Ba3AlHO4 (Pnma, no. 62)
functional: r2SCAN
K/μ: 1.96
vl: 4.75 km/s
S-wave velocity VS: 2.62 km/s
Debye sound velocity vD: 2.92 km/s
Debye temperature: 336 K
κL,min: 0.83 W/(m K)

Ca2ZnPN (P21/m, no. 11)
functional: r2SCAN
K/μ: 1.59
vl: 6.15 km/s
S-wave velocity VS: 3.60 km/s
Debye sound velocity vD: 3.99 km/s
Debye temperature: 448 K
κL,min: 1.1 W/(m K)